DFT results

According to DD-RSH-CAM, Mo on the Bi site (Mo(Bi)) in Bi10 Mo3 O24 (C2, no. 5) (4c site (0.24, 0.48, 0.81)) (remark: From another starting structure this defect rearranged the whole cell, so a lower form exists, its energies are upper limits, and its levels may be wrong) has a transition level above valence band (+3/+2) of 2.91 eV, a transition level below conduction band (+3/+2) of 1.66 eV, a transition level above valence band (+2/0) of 3.03 eV, a transition level below conduction band (+2/0) of 1.55 eV, a transition level above valence band (0/-1) of 3.58 eV and a transition level below conduction band (0/-1) of 1.00 eV.